Computed values

DFT (r2SCAN) gives Hf2Ni2Ag in P4/mbm, No. 127 an E_hull of 30 meV/atom, a crystal binding energy relative to isolated atoms of 5.35 eV/atom, a Fermi-level density of states of 0.62 per eV per atom, an unrenormalized Sommerfeld coefficient γ0 of 7.30 mJ/(mol K²), a crystal density of 12.05 g/cm^3 and an energy of formation including the spin-orbit interaction of -0.377 eV/atom.
DFT (r2SCAN) gives SrAu in Pnma, No. 62 an E_hull of 0.0 meV/atom, a crystal binding energy relative to isolated atoms of 3.43 eV/atom, a Fermi-level density of states of 0.48 per eV per atom, an unrenormalized Sommerfeld coefficient γ0 of 2.28 mJ/(mol K²), a crystal density of 8.05 g/cm^3 and an energy of formation including the spin-orbit interaction of -0.819 eV/atom.
r2SCAN+rVV10 predicts that CsCoAmS3 in Cmcm, No. 63 has an E_hull of 0.0 meV/atom, a crystal binding energy relative to isolated atoms of 4.38 eV/atom, a Fermi-level density of states of 0.39 per eV per atom, an unrenormalized Sommerfeld coefficient γ0 of 5.52 mJ/(mol K²), a crystal density of 5.52 g/cm^3 and an energy of formation including the spin-orbit interaction of -1.467 eV/atom.
DFT (r2SCAN) gives TaWMo2 in Immm an E_hull of 39 meV/atom, a crystal binding energy relative to isolated atoms of 6.90 eV/atom, a Fermi-level density of states of 0.38 per eV per atom, an unrenormalized Sommerfeld coefficient γ0 of 3.60 mJ/(mol K²), a crystal density of 14.26 g/cm^3 and an energy of formation including the spin-orbit interaction of -0.103 eV/atom.
DFT (r2SCAN) gives Ba2Ag12Sb7 in P-3, No. 147 an E_hull of 60 meV/atom, a crystal binding energy relative to isolated atoms of 2.90 eV/atom, a Fermi-level density of states of 0.34 per eV per atom, an unrenormalized Sommerfeld coefficient γ0 of 16.8 mJ/(mol K²), a crystal density of 8.02 g/cm^3 and an energy of formation including the spin-orbit interaction of -0.218 eV/atom.
DFT (r2SCAN) gives Ba8RhIn2 in C2/m, No. 12 an E_hull of 57 meV/atom, a crystal binding energy relative to isolated atoms of 2.69 eV/atom, a Fermi-level density of states of 0.69 per eV per atom, an unrenormalized Sommerfeld coefficient γ0 of 17.9 mJ/(mol K²) and a crystal density of 5.02 g/cm^3.
DFT (r2SCAN) gives Sr3Ga2Si4 in C2/m, No. 12 an E_hull of 76 meV/atom, a crystal binding energy relative to isolated atoms of 3.74 eV/atom, a Fermi-level density of states of 0.10 per eV per atom, an unrenormalized Sommerfeld coefficient γ0 of 2.16 mJ/(mol K²) and a crystal density of 4.03 g/cm^3.
DFT (r2SCAN) predicts that Ni4RhPd4 in I4/mmm, No. 139 has an E_hull of 46 meV/atom, a crystal binding energy relative to isolated atoms of 4.46 eV/atom, a Fermi-level density of states of 0.96 per eV per atom, an unrenormalized Sommerfeld coefficient γ0 of 20.34 mJ/(mol K²) and a crystal density of 10.77 g/cm^3.
DFT (r2SCAN) predicts that YbPtSb in F-43m has an E_hull of 5 meV/atom, a crystal binding energy relative to isolated atoms of 4.56 eV/atom, a Fermi-level density of states of 1.65 per eV per atom, an unrenormalized Sommerfeld coefficient γ0 of 11.67 mJ/(mol K²), a crystal density of 11.48 g/cm^3 and an energy of formation including the spin-orbit interaction of -1.150 eV/atom. In the lab, it shows a Sommerfeld coefficient of 9000 mJ/(mol K²) (single crystal, C/T extrapolated to 0 K from below the Neel temperature, specific heat).
DFT (r2SCAN) predicts that Sc3Rh2Cu in P4/mmm, No. 123 has an E_hull of 7 meV/atom, a crystal binding energy relative to isolated atoms of 5.27 eV/atom, a Fermi-level density of states of 0.46 per eV per atom, an unrenormalized Sommerfeld coefficient γ0 of 6.48 mJ/(mol K²) and a crystal density of 6.70 g/cm^3.
DFT (r2SCAN) predicts that Ca3Ag9Ga2 in Immm, No. 71 has an E_hull of 70 meV/atom, a crystal binding energy relative to isolated atoms of 2.90 eV/atom, a Fermi-level density of states of 0.35 per eV per atom, an unrenormalized Sommerfeld coefficient γ0 of 11.6 mJ/(mol K²) and a crystal density of 6.95 g/cm^3.
DFT (r2SCAN) predicts that HfNb3Mn4 in P4/mmm has an E_hull of 107 meV/atom, a crystal binding energy relative to isolated atoms of 4.81 eV/atom, a Fermi-level density of states of 0.50 per eV per atom, an unrenormalized Sommerfeld coefficient γ0 of 9.52 mJ/(mol K²), a crystal density of 9.71 g/cm^3 and an energy of formation including the spin-orbit interaction of 0.009 eV/atom.
DFT (r2SCAN) gives CrCoRuGe in F-43m, No. 216 an E_hull of 80 meV/atom, a crystal binding energy relative to isolated atoms of 4.72 eV/atom, a Fermi-level density of states of 0.55 per eV per atom, an unrenormalized Sommerfeld coefficient γ0 of 5.16 mJ/(mol K²) and a crystal density of 9.43 g/cm^3.
DFT (r2SCAN) predicts that TaW5Mo6 in Immm, No. 71 has an E_hull of 0.0 meV/atom, a crystal binding energy relative to isolated atoms of 6.86 eV/atom, a Fermi-level density of states of 0.43 per eV per atom, an unrenormalized Sommerfeld coefficient γ0 of 12.2 mJ/(mol K²), a crystal density of 14.59 g/cm^3 and an energy of formation including the spin-orbit interaction of -0.055 eV/atom.
DFT (r2SCAN) predicts that Y8RuIn2 in C2/m, No. 12 has an E_hull of 61 meV/atom, a crystal binding energy relative to isolated atoms of 4.34 eV/atom, a Fermi-level density of states of 0.71 per eV per atom, an unrenormalized Sommerfeld coefficient γ0 of 18.4 mJ/(mol K²) and a crystal density of 5.59 g/cm^3.
DFT (r2SCAN) gives RaAgF6 in R-3m, No. 166 an E_hull of 0.0 meV/atom, a crystal binding energy relative to isolated atoms of 3.42 eV/atom, a Fermi-level density of states of 0.54 per eV per atom, an unrenormalized Sommerfeld coefficient γ0 of 10.24 mJ/(mol K²), a crystal density of 5.95 g/cm^3 and an energy of formation including the spin-orbit interaction of -2.222 eV/atom.